ordered Zr<sub>2</sub>Sn<sub>0.5</sub>Si<sub>0.5</sub>C (P-6m2) by r2SCAN meta-GGA => second-order elastic constant C<sub>11</sub> 257 GPa, second-order elastic constant C<sub>12</sub> 73.3 GPa, second-order elastic constant C<sub>13</sub> 99.4 GPa, second-order elastic constant C<sub>33</sub> 269 GPa, second-order elastic constant C<sub>44</sub> 105 GPa
ordered NbW<sub>0.25</sub>Mo<sub>0.75</sub> (P4/mmm) by r2SCAN+SOC => near-Fermi-level density of states (DOS, window half-width ≈ 0.2 eV) 0.619 states/eV per atom
Hf<sub>2</sub>CrAl<sub>3</sub> (P6<sub>3</sub>/mmc) by r2SCAN meta-GGA => ⟨q<sub>Bader</sub>⟩(Hf) 0.98 e, ⟨q<sub>Bader</sub>⟩(Cr) -0.73 e, ⟨q<sub>Bader</sub>⟩(Al) -0.41 e
ordered In<sub>0.4</sub>Ga<sub>0.2</sub>Al<sub>0.4</sub>As (Imm2) by r2SCAN meta-GGA => min. optical phonon freq. at Γ (imag. as negative) 49.54 cm-1, isotropic average of the lattice thermal conductivity tensor at room temperature 19.61 W/(m·K), average lattice thermal conductivity of the isotopically pure crystal at room temperature 19.70 W/(m·K)
orthorhombic C4H10I3NOPb (P212121, no. 19) by r2SCAN+rVV10 => second-order elastic constant C<sub>44</sub> 2.7 GPa, second-order elastic constant C<sub>55</sub> 10.0 GPa, second-order elastic constant C<sub>66</sub> 2.0 GPa
Zr3Se (I-4) by r2SCAN meta-GGA => atomic volume 20.8 Å³/atom
V4O9 (Pnma) by r2SCAN+U => ⟨q<sub>Bader</sub>⟩(V) 2.27 e, ⟨q<sub>Bader</sub>⟩(O) -1.01 e
Hg<sub>2</sub>NpO<sub>4</sub> (P-1) by r2SCAN+rVV10 => compression modulus 55 GPa
BaSi<sub>6</sub>N<sub>8</sub> (Imm2), P-on-N substitution, site 4c at 0.22 0 0.54 by r2SCAN with HSE06 band edges (remark: further charges may be stable) => donor level (+/0) above E<sub>v</sub> 1.05 eV, donor ionization energy (+/0) 3.47 eV
KFeCl<sub>3</sub> (Pnma) by r2SCAN+U => mean-field transition temperature T<sub>MF</sub> 22 K, Curie–Weiss temperature 22 K, width of the magnon spectrum 4.8 meV; vs observed: Curie-Weiss temperature 10 K
SrCa8Rh2 (C2/m) by r2SCAN meta-GGA => EFG tensor eigenvalue V<sub>zz</sub> for Sr 1.43 ×10²¹ V/m², EFG asymmetry parameter η at the Sr site 0.47, Sr quadrupolar coupling magnitude 10.5 MHz, highest-frequency Sr NQR line 1.72 MHz, EFG tensor eigenvalue V<sub>zz</sub> for Rh 2.83 ×10²¹ V/m², EFG asymmetry parameter η at the Rh site 0.58
CsFe<sub>2</sub>P<sub>5</sub>O<sub>16</sub> (Pc) by HSE06 hybrid DFT => magnitude of the largest Fe magnetic moment within atomic spheres 4.09 μ_B
YCr2Si2 (I4/mmm), j: 0.6, double counting: fixed, bands: pbesol, kelvin: 600 by PBEsol+DMFT at 600 K with J = 0.6 eV and a fixed double counting, paramagnetic => charge gap of the paramagnetic DMFT solution 0.0 eV, DFT+DMFT mass enhancement factor 2.80, Sommerfeld constant per formula unit calculated within DMFT 60.7 mJ/(mol K²), DMFT long-time local moment along one axis in the paramagnetic state, maximum over sites 1.53 μ_B, maximum DMFT instantaneous local moment √⟨m_z²⟩ 2.47 μ_B
Mn2Fe3Ni2 (I4mm), -1% biaxial strain in the (110) plane by DFT (PBEsol) (remark: doubtful: the cells may be in different spin or electronic states, so their differences needn't come from the stated change) => magnetic moment 0.44 μB per atom
ordered InP<sub>0.5</sub>As<sub>0.5</sub> (P3m1), +2.4% biaxial strain in the (0001) plane by SevenNet-0 (machine-learned potential) (remark: without LO-TO splitting) => top zone-centre optical mode 302 cm-1
cubic BiCs2F6K (#225) by r2SCAN meta-GGA => B/G 2.15, longitudinal sound velocity 3.34 km/s, shear-wave speed c<sub>s</sub> 1.79 km/s, Debye sound velocity v<sub>D</sub> 2.00 km/s, θ<sub>D</sub> 212 K, minimum lattice contribution to the thermal conductivity 0.49 W/(m·K)
MnTa<sub>2</sub>S<sub>6</sub> (P-1) by r2SCAN+U+rVV10 and HSE06 => ω<sub>LO</sub>,max 428 cm-1
SbAsO<sub>4</sub> (P2<sub>1</sub>/m), Sn-on-Sb substitution by DD-RSH-CAM => donor level (+/0) above E<sub>v</sub> 2.04 eV, donor ionization energy (+/0) 3.89 eV, acceptor ionization energy (0/-) 2.63 eV, acceptor level (0/-) below E<sub>c</sub> 3.30 eV
LaAu<sub>2</sub>Ga<sub>2</sub> (I4/mmm) by r2SCAN meta-GGA => DOS at the Fermi level 0.48 per eV per atom
SrCa<sub>2</sub>Mg (P4/mmm) by r2SCAN meta-GGA => EFG tensor eigenvalue V<sub>zz</sub> for Sr -1.86 ×10²¹ V/m², EFG asymmetry parameter η at the Sr site 0.00, Sr quadrupolar coupling magnitude 13.7 MHz, highest-frequency Sr NQR line 2.29 MHz, EFG tensor eigenvalue V<sub>zz</sub> for Ca 0.05 ×10²¹ V/m², EFG asymmetry parameter η at the Ca site 0.00
C<sub>6</sub>H<sub>4</sub>N<sub>2</sub>O<sub>7</sub>U (C2) by HSE06 hybrid DFT => calculated direct band gap 4.16 eV, calculated E<sub>gap</sub> with SO coupling 4.00 eV, calculated smallest direct gap including spin–orbit coupling (SOC) 4.00 eV
wurtzite BP, Ge-on-B substitution by r2SCAN with HSE06 band edges => donor level (+/0) above E<sub>v</sub> 1.65 eV, donor ionization energy (+/0) 0.06 eV
trigonal Mg<sub>3</sub>Sb<sub>2</sub>, Sb-site vacancy, in the growth that favours it most by r2SCAN+rVV10 with HSE06 band edges (remark: further charges may be stable) => E<sub>form</sub> (E<sub>F</sub> at midgap) 1.30 eV
Cs<sub>3</sub>GaSe<sub>3</sub> (P2<sub>1</sub>/c) by r2SCAN+rVV10 => m<sub>e</sub>* (10° from [001]) 0.32 m₀, m<sub>e</sub>* at 10° from the (100) plane normal 0.33 m₀, m<sub>e</sub>*[010] 0.35 m₀
NbOF3 (Cmcm), F on O's site, in the growth that favours it most by r2SCAN+rVV10 with HSE06 band edges (remark: further charges may be stable; Its formation energy is below zero at every Fermi level, so either the crystal takes up this defect in bulk, or a competing phase that would limit it isn't listed) => E<sub>form</sub> (E<sub>F</sub> at midgap) -2.17 eV
BiVSbO<sub>6</sub> (C2/c) by HSE06 hybrid DFT => optical permittivity ε<sub>opt</sub> 5.28, real part of the refractive index 2.30, birefringence δ 0.125, reflectance R (hν < E<sub>g</sub>) 0.155, α<sub>el</sub> 16.3 Å³ per formula unit
XA-type Fe<sub>2</sub>CoSi, (110) surface plane, 3.9 Å film by r2SCAN+rVV10 => calculated E<sub>gap</sub> 0.00 eV
Ca3MoO6 (C2/m), electrons by r2SCAN with spin–orbit coupling => largest ratio of power factor to scattering time at room temperature 12 ×10¹⁰ W/(m K² s), largest ratio of power factor to scattering time at 600 K 30 ×10¹⁰ W/(m K² s), largest ratio of power factor to scattering time at 900 K 39 ×10¹⁰ W/(m K² s)
GdCoH6 (R-3m) by r2SCAN meta-GGA => electron density-of-states effective mass 2.5 m₀, electron effective density of states (Nc) at room temperature 1e+20 cm^-3, E(next same-spin CB) − E(lowest CB) 0.58 eV, m<sub>h</sub> 1.2 m₀, valence band DOS mass 1.9 m₀, N<sub>V</sub> (300 K) 6.3e+19 cm^-3
Rh<sub>3</sub>B<sub>2</sub> (R-3c) by r2SCAN meta-GGA => DOS at the Fermi level 0.39 per eV per atom
K<sub>2</sub>TlScBr<sub>6</sub> (R3) by r2SCAN+rVV10 => mean Bader basin volume V<sub>Bader</sub> of K 22.6 Å³, mean Bader basin volume V<sub>Bader</sub> of Tl 31.8 Å³, mean Bader basin volume V<sub>Bader</sub> of Sc 10.4 Å³, mean Bader basin volume V<sub>Bader</sub> of Br 42.1 Å³
Sc2ZrAl6 (P6/mmm) by DFT (PBEsol) (remark: without LO-TO splitting) => top zone-centre optical mode 414 cm-1